Compound & Symmetry & Functional & Result \\
\hline
Re$_{2}$Se$_{4}$Cl$_{5}$ & P1 & rev-vdW-DF2 & volume of the conventional unit cell (11 atoms) 296.0 Å³ \\
Li2Fe2PAs & P4mm & GGA-PBEsol & volume of the conventional unit cell 82.11 Å³; number of formula units Z 1; volume per atom 13.68 Å³ \\
Ga$_{5}$N$_{3}$As$_{2}$ & R3m & SOGGA & conventional cell volume (hexagonal axes, Z = 3) 457.2 Å³; volume per atom 15.24 Å³ \\
Tl$_{2}$HgSe$_{2}$ & Pbam & r²SCAN & unit cell volume (10 atoms) 314.5 Å³ \\
Ca$_{2}$ZnO$_{3}$ & Immm & HSE06 & unit cell volume 149.7 Å³; number of formula units Z 2 \\
cubic K$_{2}$TeCl$_{6}$ & - & GGA-PBEsol & volume of the conventional unit cell (Z = 4) 1008 Å³; volume per atom 28.00 Å³ \\
MgAl$_{3}$ & Pm$\bar{3}$m & HISS+SOC & unit-cell volume (4 atoms) 69.62 Å³ \\
In$_{5}$N$_{4}$P & R3m & PET-OMAD-S (machine-learned potential) & cell volume V (hexagonal axes, Z = 3) 515.9 Å³; volume per atom 17.20 Å³ \\
Hf$_{2}$N$_{2}$Te & Immm & r²SCAN & cell volume V 191.3 Å³; number of atoms in the cell 10 \\
Rh2AgCu3 & P4/mmm & AM05 & unit-cell volume (Z = 1) 77.99 Å³ \\
BiZn$_{2}$Ta$_{3}$O$_{12}$ & P$\bar{4}$2$_{1}$m & r²SCAN & volume of the conventional unit cell 425.2 Å³; number of atoms in the cell 36 \\
Cu2InGaTe4 & I-42m & PET-OMat-S (machine-learned potential) & unit cell volume 474.1 Å³; number of formula units Z 2; volume per atom 29.63 Å³ \\